Calculated properties

With r2SCAN, we obtain for dilute-limit Cl incorporation in monoclinic hafnium zirconium nitride Hf4Zr3N8 (C2/m) a N-site substitutional solution enthalpy of Cl of 1.09 eV, a N-site substitutional solution enthalpy of Cl at solute saturation of 3.55 eV and a misfit volume of substitutional chlorine on the nitrogen sublattice of 9.0 Å³.